Computed values

Calculations on hexagonal BaSn$_5$ (space group P6/mmm) with DFT-PBEsol yield a unit-cell volume (Z = 1) of 185.3 Å³.

With DFT-PBEsol, we obtain for rhombohedral CdMg$_3$S$_2$Te$_2$ (space group R3m) a unit-cell volume (hexagonal axes, 24 atoms) of 668.2 Å³ and a volume per atom of 27.84 Å³.

With DFT-PBE, we obtain for Ba2TiSnO6 (space group P4/mmm) a unit cell volume (Z = 1) of 138.3 Å³.

Calculations on Au5Sn (space group R32) with AM05 yield a conventional cell volume (hexagonal axes, Z = 3) of 319.8 Å³.

Calculations on tetragonal ZrNiAl$_5$ (space group P4/mmm) with DFT-r2SCAN yield a unit cell volume of 112.7 Å³ and a number of atoms in the cell of 7.

With DFT (LDA), we obtain for RbKMgSnTe4 (space group I222) a unit cell volume of 519.2 Å³ and a number of atoms in the cell of 16.

With PET-OMat-S (machine-learned potential), we obtain for wurtzite zinc(II) sulfide a unit cell volume (Z = 2) of 80.90 Å³.

Calculations on cubic bismuth iron garnet (space group Ia$\bar{3}$d) with r2SCAN+rVV10 yield a unit cell volume (Z = 8) of 1978 Å³ and a volume per atom of 12.36 Å³.